Calculated properties

| crystal | symmetry | method | result |
|---|---|---|---|
| SnPtSe4 | P2/m, no. 10 | PBE+D3(BJ) | conventional cell volume (Z = 1) 134.9 Å³ |
| SbO2F | P21/c, no. 14 | HSE06 | conventional cell volume 214.6 Å³; number of formula units Z 4 |
| Zn4As2P | Fd-3m | r2SCAN | conventional cell volume 1112 Å³; number of atoms in the cell 56 |
| Cd6SSeTe4 | Cm, no. 8 | vdW-DF2 | conventional cell volume (Z = 2) 889.3 Å³ |